H₂HgNCl (Pmma) was studied in HSE06+D3, where its computed energy band gap equals 3.87 eV.
Sb₃Te₄ (R3̄m) was studied in HSE12, where its computed energy band gap equals 0.00 eV.